Calculated properties

α-NaFeO2-type HfN2Sr in R-3m, rhombohedral, +1% biaxial strain in the (0001) plane by HSE06 → theoretical band-gap energy 1.02 eV
tetragonal BGeLiS4 in I-4, tetragonal by PBEsol → theoretical band-gap energy 2.53 eV
monoclinic gallium monotelluride in C2/m, monoclinic by HSE06 → theoretical band-gap energy 1.68 eV [expt.: band gap 1.66 eV (layered, 300 K)]
orthorhombic CaSr3Te4 in Cmmm, orthorhombic by HSE06 → theoretical band-gap energy 2.39 eV
monoclinic Br7FTl3 in Cm, monoclinic by HSE06 → theoretical band-gap energy 0.25 eV
CrCuSi2Te6 in R3 by PBEsol+DMFT → theoretical band-gap energy 0.00 eV
orthorhombic InO7SbY2 in Ama2, orthorhombic, on the lattice of Y2InBiO7 by DD-r2SCANH+SOC → theoretical band-gap energy 5.22 eV [expt.: unstrained InO7SbY2 (pyrochlore, Fd-3m): optical gap 2.62 eV]
tetragonal copper iron tin sulphide (Cu2FeSnS4) in I-42m, tetragonal, (100) slab, 5.4 Å film by LDA (remark: not the ground state) → theoretical band-gap energy 0.00 eV [expt.: bulk Cu2FeSnS4 (I-42m): band gap 1.5 eV]
NaLi3Np2S6 in C2/m by r2SCAN → theoretical band-gap energy 1.00 eV
monoclinic BaFeOS in P21/m, monoclinic by PBEsol (remark: doubtful: it relaxed to a cell whose proportions differ from the given one's by over 8%) → theoretical band-gap energy 0.08 eV
trigonal HfS8Ti2Zr in P3m1, trigonal, -3% uniaxial strain along [11-20] by MGGAC → theoretical band-gap energy 0.63 eV
tetragonal AlCu2Mg8Zn in P422, tetragonal, +1% uniaxial strain along [001] by HSE06 → theoretical band-gap energy 0.00 eV
orthorhombic BaMnN2 in Cmce, orthorhombic by HSE06 → theoretical band-gap energy 0.00 eV
orthorhombic AgPdZr4 in Cmmm, orthorhombic by HSE06 → theoretical band-gap energy 0.00 eV
orthorhombic CoSn2Y in Cmcm, orthorhombic by LDA → theoretical band-gap energy 0.00 eV
rhombohedral AgO3Rh in R-3, rhombohedral by HSE06 → theoretical band-gap energy 0.26 eV
monoclinic Cl8InNp2 in C2/m, monoclinic by r2SCAN+rVV10 → theoretical band-gap energy 0.00 eV
rhombohedral NiO6RbS2 in R-3, rhombohedral by HSE06 → theoretical band-gap energy 0.00 eV
cubic BrCs3O4S in P-43m, cubic by HSE06 → theoretical band-gap energy 4.92 eV
orthorhombic CaIrNi in Imma, orthorhombic by HISS → theoretical band-gap energy 0.00 eV
triclinic Cu4Ga4P12Se4Si7 in P1, triclinic by HSE06 → theoretical band-gap energy 1.86 eV
tetragonal Cu4PdS4 in I-42m, tetragonal by HSE06 → theoretical band-gap energy 0.00 eV
orthorhombic ClI3Np in Cmcm, orthorhombic by HSE06 → theoretical band-gap energy 1.94 eV
tetragonal K4Sb10Sn6Zn7 in P-4, tetragonal by HSE06 → theoretical band-gap energy 0.31 eV
monoclinic CaGe2O7U in C2, monoclinic by HSE06 → theoretical band-gap energy 3.14 eV
trigonal Pt2RhRu3 in P3m1, trigonal by HSE06 → theoretical band-gap energy 0.00 eV
K2CdBr2Cl2 in C2/m, -1.5% biaxial strain in the (001) plane by HSE06 → theoretical band-gap energy 4.55 eV
orthorhombic Cs2Pd3S6U in Fmmm, orthorhombic by r2SCAN+rVV10 → theoretical band-gap energy 0.10 eV
Cd2TeSe in R3m by HSE06 → theoretical band-gap energy 1.06 eV
triclinic sodium lanthanum double sulfate (NaLa(SO4)2) in P-1, triclinic by HSE06 → theoretical band-gap energy 7.62 eV
NaCl-type uranium monobismuthide by PBEsol → theoretical band-gap energy 0.00 eV
monoclinic Al3BiTe3 in Cm, monoclinic by HSE06 → theoretical band-gap energy 1.49 eV